Calculated properties

Zr2WN4 in Cm was studied in r2SCAN meta-GGA, where its mass density equals 8.00 g/cc and its atomisation energy per atom equals 6.80 eV atom⁻¹.
Within r2SCAN meta-GGA, cubic Li$_2$CdGe in Fm$\bar{3}$m is found to have a mass density of 5.07 g/cc, an E$_{hull}$ (compound itself excluded from the hull) of 77 meV atom⁻¹ and an electronic DOS g(E$_F$) of 0.32 per eV per atom.
Within r2SCAN+rVV10, a-Al$_{11.5}$Hf$_{11.1}$Si$_{9.3}$Sc$_{3.9}$O$_{64.1}$ (remark: a learned potential made the glass) is found to have a ρ of 5.09 g/cc.
Within r2SCAN meta-GGA, KFe$_4$Sb$_{12}$ skutterudite is found to have a mass density of 7.23 g/cc, an atomisation energy per atom of 2.98 eV atom⁻¹ and an electronic DOS g(E$_F$) of 0.36 per eV per atom.
Within r2SCAN meta-GGA, tetragonal La$_5$Sb$_2$Te in P4/mmm is found to have a mass density of 6.57 g/cc, an E$_{hull}$ (compound itself excluded from the hull) of 25 meV atom⁻¹, an atomisation energy per atom of 4.62 eV atom⁻¹ and an electronic DOS g(E$_F$) of 0.72 per eV per atom.
trigonal BaLa$_{11}$ in P$\bar{3}$m1 was studied in DFT (PBEsol), where its mass density equals 6.57 g/cc, its E$_{hull}$ (compound itself excluded from the hull) equals 27 meV atom⁻¹ and its electronic DOS g(E$_F$) equals 1.36 per eV per atom.
rhombohedral Ca$_3$YNi$_8$ in R3m was studied in r2SCAN meta-GGA, where its mass density equals 6.26 g/cc, its E$_{hull}$ (compound itself excluded from the hull) equals 21 meV atom⁻¹, its atomisation energy per atom equals 4.14 eV atom⁻¹ and its electronic DOS g(E$_F$) equals 0.93 per eV per atom.
orthorhombic Y$_2$NiSiO$_6$ in Pna2$_1$ was studied in r2SCAN+U, where its mass density equals 4.89 g/cc and its E$_{hull}$ (compound itself excluded from the hull) equals 75 meV atom⁻¹.
orthorhombic Pr$_2$Pd$_3$Al$_5$ in Ibam was studied in r2SCAN meta-GGA, where its mass density equals 6.29 g/cc, its E$_{hull}$ (compound itself excluded from the hull) equals 21 meV atom⁻¹ and its electronic DOS g(E$_F$) equals 0.49 per eV per atom.
Within r2SCAN meta-GGA, cubic TlPr$_3$O$_6$ in Ia$\bar{3}$ is found to have a mass density of 6.97 g/cc and an E$_{hull}$ (compound itself excluded from the hull) of 70 meV atom⁻¹.
Experimentally, CdTe (cubic, F-43m) has a density of 5.86 g/cm³. Experimentally, CdTe (zincblende, F-43m) has a cohesive energy of 2.08 eV per atom. CdTe in Pm-3n was studied in r2SCAN+rVV10, where its mass density equals 4.60 g/cc and its atomisation energy per atom equals 2.28 eV atom⁻¹.
iron-platinum-silicon-boron amorphous alloy (63 at.% Fe, 15 at.% Pt, 12 at.% Si and 10 at.% B) was studied in r2SCAN meta-GGA (remark: a learned potential made the glass), where its ρ equals 9.49 g/cc.
Within rev-vdW-DF2, trigonal SrSnF$_6$ in P$\bar{3}$1c is found to have a mass density of 3.86 g/cc and an E$_{hull}$ (compound itself excluded from the hull) of 17 meV atom⁻¹.
As measured, Ga2S3 (Cc) has a cohesive energy of 3.92 eV per atom (heats of formation). As measured, Ga2S3 (α, monoclinic, Cc) has a density of 3.74 g/cm³. Within r2SCAN+rVV10, orthorhombic gallium sesquisulfide in Imm2 (nonmagnetic calculation) is found to have a mass density of 3.66 g/cc and an atomisation energy per atom of 3.87 eV atom⁻¹.
Measurements on MnAlGe (P4/nmm) find a density of 5.65 g/cm³ (tetragonal). Within r2SCAN meta-GGA, Cu2Sb-type manganese aluminum germanide is found to have a mass density of 5.76 g/cc, an E$_{hull}$ (compound itself excluded from the hull) of 20 meV atom⁻¹, an atomisation energy per atom of 3.76 eV atom⁻¹ and an electronic DOS g(E$_F$) of 0.31 per eV per atom.
Sc15TaW16N48 in P1 was studied in r2SCAN meta-GGA, where its mass density equals 8.02 g/cc, its atomisation energy per atom equals 6.40 eV atom⁻¹ and its electronic DOS g(E$_F$) equals 0.20 per eV per atom.
orthorhombic iron cobaltite in Imma was studied in r2SCAN meta-GGA, where its mass density equals 5.70 g/cc, its E$_{hull}$ (compound itself excluded from the hull) equals 38 meV atom⁻¹ and its atomisation energy per atom equals 5.06 eV atom⁻¹.
tetragonal In$_4$GaSn in P4/mmm was studied in r2SCAN meta-GGA (remark: elastically unstable), where its mass density equals 7.10 g/cc.
hexagonal SrMgPH in P$\bar{6}$m2 was studied in HSE06 hybrid DFT (remark: doubtful: the cell's symmetry or starting geometry may have kept it from a lower structure), where its mass density equals 3.244 g/cc, its mean nearest-neighbour distance equals 2.384 angstrom, its a-axis lattice constant equals 4.332 angstrom, its unit-cell edge length c equals 4.532 angstrom and its average distance between Sr and its 3 nearest neighbours equals 2.501 angstrom.
a-Hf$_{24.2}$Sr$_{13.6}$O$_{62.1}$ was studied in r2SCAN+rVV10 (remark: a learned potential made the glass), where its ρ equals 7.45 g/cc.
As measured, Mg2SnO4 (Fd-3m) has a density of 4.74 g/cm³. Within r2SCAN meta-GGA, inverse spinel Mg2SnO4 in Imma is found to have a mass density of 4.77 g/cc, an E$_{hull}$ (compound itself excluded from the hull) of 10 meV atom⁻¹ and an atomisation energy per atom of 5.07 eV atom⁻¹.
LaFe2SiC in Cmcm was studied in r2SCAN meta-GGA, where its mass density equals 6.40 g/cc.
monoclinic Ag$_3$Ga$_2$Te$_5$ in C2 was studied in r2SCAN meta-GGA, where its mass density equals 5.95 g/cc, its E$_{hull}$ (compound itself excluded from the hull) equals 35 meV atom⁻¹, its atomisation energy per atom equals 2.82 eV atom⁻¹ and its electronic DOS g(E$_F$) equals 0.39 per eV per atom.
Within r2SCAN meta-GGA, hexagonal Ti$_3$Ga$_2$N$_2$ in P6$_3$/mmc is found to have a mass density of 5.75 g/cc, an atomisation energy per atom of 5.44 eV atom⁻¹ and an electronic DOS g(E$_F$) of 0.491 per eV per atom.
rhombohedral Y$_5$Th$_3$O$_{13}$ in R$\bar{3}$ was studied in BEEF-vdW, where its mass density equals 6.80 g/cc, its E$_{hull}$ (compound itself excluded from the hull) equals 88 meV atom⁻¹ and its electronic DOS g(E$_F$) equals 0.23 per eV per atom.
Within r2SCAN meta-GGA, Cu4ZrTe4 in I-42m is found to have a mass density of 6.36 g/cc, an E$_{hull}$ (compound itself excluded from the hull) of 41 meV atom⁻¹ and an atomisation energy per atom of 3.76 eV atom⁻¹.
Within r2SCAN meta-GGA, Ba2Ir3O9 in I23 is found to have a mass density of 7.83 g/cc.
Within r2SCAN+rVV10, rhombohedral Al$_2$(CN$_2$)$_3$ in R$\bar{3}$c is found to have a mass density of 2.51 g/cc, an E$_{hull}$ (compound itself excluded from the hull) of 58 meV atom⁻¹ and an atomisation energy per atom of 5.97 eV atom⁻¹.
orthorhombic VWCN in Amm2 was studied in r2SCAN meta-GGA, where its mass density equals 11.33 g/cc, its mean nearest-neighbour distance equals 2.120 angstrom, its a-axis lattice constant equals 2.842 angstrom, its lattice parameter b equals 5.486 angstrom, its unit-cell edge length c equals 9.806 angstrom and its avg. NN distance at the V site (6 neighbors) equals 2.131 angstrom.
AgBiSnS3 in P21/m was studied in r2SCAN+rVV10, where its mass density equals 6.06 g/cc.
When S (R-3) is measured, the density is 2.14 g/cm³ (epsilon rhombohedral (S6 rings)). Within r2SCAN+D4, rhombohedral sulphur in R$\bar{3}$ is found to have a mass density of 2.26 g/cc and an E$_{hull}$ (compound itself excluded from the hull) of 44 meV atom⁻¹.
Measurements on SrAg (orthorhombic, Pnma) find a density of 5.13 g/cm³ (X-ray diffraction). orthorhombic SrAg in Cmcm was studied in r2SCAN meta-GGA, where its mass density equals 5.13 g/cc, its E$_{hull}$ (compound itself excluded from the hull) equals -34 meV atom⁻¹, its atomisation energy per atom equals 2.62 eV atom⁻¹ and its electronic DOS g(E$_F$) equals 0.61 per eV per atom.